Simulation summary

According to HSE, Cs<sub>13</sub>NaMgGe<sub>16</sub> (space group P2<sub>1</sub>/c, no. 14) has a theoretical minimum vertical gap between the valence and conduction bands of 1.95 eV and a theoretical E<sub>gap</sub> with SO coupling of 1.88 eV.

At the HSE level, NaCdAsO4 (space group Pnma) shows a theoretical minimum vertical gap between the valence and conduction bands of 4.06 eV and a theoretical E<sub>gap</sub> with SO coupling of 4.06 eV.

According to HSE, SrThS<sub>3</sub> (space group Pnma, no. 62) has a theoretical minimum vertical gap between the valence and conduction bands of 2.84 eV, a theoretical E<sub>gap</sub> with SO coupling of 2.82 eV and a theoretical min. direct gap (incl. SOC) of 2.82 eV.

According to HSE, Sr<sub>2</sub>SiTe<sub>2</sub>S<sub>2</sub> (space group P2<sub>1</sub>/m, no. 11) has a theoretical minimum vertical gap between the valence and conduction bands of 2.12 eV, a theoretical E<sub>gap</sub> with SO coupling of 1.62 eV and a theoretical min. direct gap (incl. SOC) of 2.04 eV.

According to HSE, Cr<sub>2</sub>UO<sub>6</sub> (space group P-31m, no. 162) has a theoretical minimum vertical gap between the valence and conduction bands of 2.82 eV and a theoretical E<sub>gap</sub> with SO coupling of 2.62 eV.

At the HSE level, AgCu<sub>2</sub>Cl<sub>6</sub> (space group P-1, no. 2) shows a theoretical minimum vertical gap between the valence and conduction bands of 1.79 eV.

At the GW (G₀W₀@r2SCAN) level, Mg<sub>3</sub>VO<sub>4</sub> (space group Cmmm, no. 65) shows a theoretical minimum vertical gap between the valence and conduction bands of 3.58 eV, a QP weight at the VBM of 0.74 and a Z factor at the conduction band edge of 0.84.

According to HSE, Y<sub>2</sub>IrO<sub>6</sub> (space group P4<sub>2</sub>/mnm, no. 136) has a theoretical minimum vertical gap between the valence and conduction bands of 1.84 eV.